First-principles data

Nb3C14Te6 [P3] by r2SCAN+rVV10 → unit cell volume (23 atoms) 394.4 Å³, volume per atom 17.15 Å³
chalcopyrite CdGeP₂ [I4̄2d] by PBE+U → volume of the conventional unit cell 371.6 Å³, number of formula units Z 4, volume per atom 23.22 Å³
Ga4PBi3 [R3m] by r2SCAN → unit cell volume (hexagonal axes, 24 atoms) 693.8 Å³
tetragonal Fe-Co-Pt-Ni compound Fe₃CoPtNi [P4mm] by MACE-MPA-0 (machine-learned potential) → unit cell volume (6 atoms) 75.11 Å³
CsYS2 [R3m] by LDA → cell volume (hexagonal axes, 12 atoms) 326.1 Å³, volume per atom 27.18 Å³
PtRhO2 [R-3m] by PBEsol → unit cell volume (hexagonal axes) 139.8 Å³, number of atoms in the cell 12, volume per atom 11.65 Å³
triclinic C₃₂H₂₂F₁₀N₂O₆ [P1̄] by r2SCAN+rVV10 → volume of the unit cell (Z = 1) 707.8 Å³
hexagonal scandium aluminum nitride ScAlN₂ [P6̄m2] by LDA → volume of the unit cell 45.31 Å³, number of formula units Z 1, volume per atom 11.33 Å³
orthorhombic indium silver oxide InAgO [Cmme] by BLYP (remark: doubtful: it relaxed to a cell whose proportions differ from the given one's by over 8%) → unit cell volume 278.3 Å³, number of atoms in the cell 12
tetragonal Be₂Cd₂STe₃ [P4̄m2] by PBEsol+D3 → unit cell volume (8 atoms) 196.8 Å³
tetragonal KHCl₂ [I4/mcm] by r2SCAN+rVV10 → unit cell volume (16 atoms) 361.6 Å³
W2Ag [Cmmm] by PET-MAD-S 1.6 (machine-learned potential) (remark: doubtful: it relaxed to a cell whose proportions differ from the given one's by over 8%) → volume of the unit cell (12 atoms) 195.5 Å³
trigonal tantalum niobium nitride TaNbN₂ [P3m1] by PBEsol → unit cell volume 51.20 Å³, number of atoms in the cell 4
TaCo2Ir [P4/mmm] by r2SCAN → unit cell volume (4 atoms) 52.04 Å³, volume per atom 13.01 Å³
tetragonal YNi₂B₂Ge [I4/mmm] by PET-OMat-S (machine-learned potential) → volume of the conventional unit cell 160.2 Å³, number of atoms in the cell 12, volume per atom 13.35 Å³
1T-SnSe2 [P-3m1] by PBE+D3(BJ) → unit cell volume (3 atoms) 76.79 Å³, volume per atom 25.60 Å³
orthorhombic Li₂Si₂O₅ [Ccc2] by r2SCAN+U+rVV10 → conventional cell volume 401.8 Å³, number of formula units Z 4, volume per atom 11.16 Å³
cubic SrHfO₃ [Pm3̄m] by PBE → cell volume V 70.79 Å³, number of atoms in the cell 5, volume per atom 14.16 Å³
monoclinic Bi₄Te₅S [Cm] by r2SCAN+D4 → cell volume 680.2 Å³, number of formula units Z 2
orthorhombic Li₂CdGeS₄ [Pmn2₁] by r2SCAN → unit cell volume (Z = 2) 340.5 Å³
monoclinic Bi₂Sb₂SeSTe₄ [P2/m] by SCAN+rVV10 → unit cell volume 313.0 Å³, number of formula units Z 1
RbSb [P212121] by r2SCAN+rVV10 → unit cell volume (Z = 8) 669.6 Å³
monoclinic Al₂Ga₂N₃As [Cm] by vdW-DF3-opt2 → cell volume V (Z = 2) 217.1 Å³
monoclinic potassium silver magnesium sulfide KAgMgS₂ [P2/c] by AM05 → unit cell volume (Z = 2) 255.0 Å³